pyrite-type PtSb2, p-type carriers | HSE06 with spin–orbit coupling | S (600 K, doping 1e+18 cm⁻³): 119 μV/K | S (600 K, doping 1e+19 cm⁻³): 168 μV/K | S (600 K, doping 1e+20 cm⁻³): 223 μV/K | S (600 K, doping 1e+21 cm⁻³): 82 μV/K
orthorhombic SrPbO3 | r2SCAN meta-GGA | theoretical density: 7.70 g/cm³ | energy above the convex hull of competing phases: -21 meV per atom | energy of cohesion: 4.53 eV atom⁻¹; vs measured: density = 7.828 g/cm³ (perovskite, from unit-cell volume)
Ba2NpO3N in Immm, no. 71 | r2SCAN meta-GGA | density of states effective mass for electrons: 7.5 mₑ | electron effective density of states (Nc) at 300 K: 5.1e+20 cm^-3 | energy offset of the next same-spin conduction band: 0.01 eV | effective mass (holes): 3.6 mₑ | m_h* (DOS): 5.0 mₑ | effective density of states in the valence band at 300 K: 2.8e+20 cm^-3
CuCoPdO4 in Imma, no. 74 | r2SCAN+U (remark: One compound that might be among its lowest competing phases, Cu5Co19O32 (structure by analogy, space group R3m, with 56 atoms in its primitive cell), went uncalculated, so the energy above the hull may be too low) | energy above the hull (EAH): 36 meV per atom
Mg3FeAl12Si4O24(BO3)4 in Pm, no. 6 | r2SCAN+U | electron effective mass: 1.60 mₑ
Rb2Tl2PdO6 in C2/m, no. 12 | r2SCAN shifted to the HSE06 gap | n_∞: 2.21 | electronic contribution to the dielectric constant: 4.90 | real refractive index (589 nm): 2.35 | long-wavelength Δn: 0.282 | birefringence at 589 nm: 0.353 | Abbe number: 11
Cs3RbOI2 in Immm | HSE06 hybrid DFT | formation energy per atom: -1.4 eV atom⁻¹
ordered Ba0.5Sr0.5Sb in P-62m, no. 189 | r2SCAN+rVV10 | shear modulus G: 17.8 GPa | E: 45.5 GPa | lateral contraction ratio ν: 0.28 | theoretical density: 4.86 g/cm³ | bulk modulus B: 33.7 GPa | Ranganathan–Ostoja-Starzewski anisotropy index: 0.20
Zn2Cr3AlSe8 in R-3m, no. 166 | HSE06 hybrid DFT | magnetic moment: 0.6 μ_B/atom
Cu2MgSiSe4 in I-42m | r2SCAN meta-GGA | density of states effective mass for electrons: 0.17 mₑ | electron effective density of states (Nc) at 300 K: 1.7e+18 cm^-3 | energy offset of the second conduction band from the first: 0.70 eV | effective mass (holes): 0.91 mₑ | m_h* (DOS): 1.7 mₑ | effective density of states in the valence band at 300 K: 5.5e+19 cm^-3
BaMgGeSe4 in P4/nbm | DFT (PBEsol) | frequency of the lowest Γ-point optical mode (negative values denote imaginary frequencies): 28.78 cm-1 | relative permittivity ε_r (electronic contribution, averaged over directions): 5.353 | long-wavelength refractive index n_∞ averaged over polarisation directions: 2.314 | Δn (n_e − n_o): 0.000
Mg3In2Se6 in R3, no. 146, p-type carriers | HSE06 with spin–orbit coupling | S (600 K, doping 1e+18 cm⁻³): 637 μV/K | S (600 K, doping 1e+19 cm⁻³): 440 μV/K | S (600 K, doping 1e+20 cm⁻³): 248 μV/K | S (600 K, doping 1e+21 cm⁻³): 90 μV/K
Ba3Al2P4 in C2/c, at 300 K | r2SCAN+rVV10 | κ_lat: 2.1 W/mK | lattice thermal conductivity without isotope scattering: 2.1 W/mK | polycrystalline lattice thermal conductivity (100 nm grain size): 1.3 W/mK | lattice heat diffusivity: 1.5 mm²/s | constant-volume volumetric heat capacity ρc_v: 1.37 MJ/(m³ K) | heat-capacity-weighted anharmonic phonon linewidth as a percentage of frequency: 1.8
Ba3Sb2O in Pbam, no. 55, electrons in the conduction band | r2SCAN with spin–orbit coupling (remark: The undoped crystal's own electrons and holes change the coefficient by 10 μV/K or more up to 10¹⁸ per cm³ at 600 K and up to 10¹⁹ at 900 K, and the second set's often at heavier doping and lower temperature too. Those values hang on the gap, and on giving electrons and holes the same relaxation time. r2SCAN usually makes a gap too narrow. HSE06 gives these bands a gap of 0.90 eV) | S (300 K, doping 1e+18 cm⁻³): -564 μV/K | S (300 K, doping 1e+19 cm⁻³): -366 μV/K | S (300 K, doping 1e+20 cm⁻³): -175 μV/K | S (300 K, doping 1e+21 cm⁻³): -54 μV/K
CdZn2O3 in P3m1, no. 156 | DFT (PBEsol) | frequency of the lowest Γ-point optical mode (negative values denote imaginary frequencies): 29.03 cm-1 | directionally averaged lattice thermal conductivity κ_L at 300 K: 9.231 W/mK | phonon thermal conductivity perpendicular to the c-axis at 300 K: 11.88 W/mK | Tr(κ_L)/3 at 300 K with zero isotopic mass variance: 9.694 W/mK
PdP2O6 in Pmna, no. 53, (001) surface, terminated by a half layer of O, with 2 O and PdP2 beneath | r2SCAN meta-GGA | occupied surface-state energy relative to the VBM: 0.73 eV | offset of the empty surface band minimum below the bulk CBM: 0.19 eV | directionally averaged tensile surface stress: 0.2 N/m
BaLa3Cu20Au4 in Pm, no. 6 | DFT (PBEsol) | bulk elastic modulus: 115 GPa
V4SiC2P in P-6m2 | r2SCAN meta-GGA | occupation n_3d per V atom: 4.0 | occupied V 3d band centre relative to E_F: -3.06 eV | occupation n_3p per Si atom: 2.8 | occupied Si 3p band centre relative to E_F: -3.89 eV | occupation n_2p per C atom: 3.3 | occupied C 2p band centre relative to E_F: -4.70 eV
Sm3CBr5 in P-1, no. 2 | r2SCAN+rVV10 shifted to the HSE06 gap (remark: 4f levels left out) | computed absorption onset relative to the band gap: 0.22 eV | E_onset (direct absorption, α = 10/μm): 1.85 eV | direct absorption coefficient at 589 nm: 20 per μm | theoretical maximum power conversion efficiency of a 0.5 μm thick solar cell from direct absorption: 23.6 %
Ta5Mo11 in Pm, no. 6 | r2SCAN+DMFT at 600 K with a fixed double counting, paramagnetic | paramagnetic DMFT band gap: 0.0 eV | DMFT mass enhancement: 1.05 | DMFT-calculated electronic heat capacity coefficient per f.u.: 17.5 mJ/(mol K²) | DMFT instantaneous local magnetic moment: 1.731 μB | DMFT local moment m_loc on long timescales: 0.08 μB
AgNb3Se6 in P63/mcm | HSE06 hybrid DFT | largest sphere-integrated Nb moment magnitude: 0.23 μB
Sn2SeTe in Pmmn | r2SCAN meta-GGA | cell volume per atom: 30 Å³ per atom
Y2Ni5Zn5 in Pmmm, no. 47 | r2SCAN meta-GGA | shortest Ni–Zn bond length: 2.43 Å | nearest-neighbour spacing d(Zn–Zn): 2.50 Å | shortest Y–Zn bond length: 2.86 Å
Y3Au7Si4 in C2/m, no. 12 | r2SCAN meta-GGA | average interband ε₂ between 800 and 2500 nm: 29